First-principles data

Zn5Se4S in I-4, #82 by r2SCAN → density 5.08 g/cm³, energy relative to the most stable decomposition products 4 meV per atom, energy of cohesion 2.91 eV/atom
β-TeO3 by r2SCAN+rVV10 → density 6.42 g/cm³, energy relative to the most stable decomposition products -74 meV per atom, energy of cohesion 3.78 eV/atom; vs lab value: density = 5.07 g/cm³
amorphous In45Sn40W15 oxide by r2SCAN+rVV10 (remark: a learned potential made the glass) → density 6.779 g/cm³, tensile modulus 99.250 GPa, average cation coordination number 5.697, bond length (mean) 2.075 angstrom, formation energy relative to the pure elements -1.865 eV/atom
Ba6Ir5O16 in Cmce, #64 by r2SCAN → density 8.43 g/cm³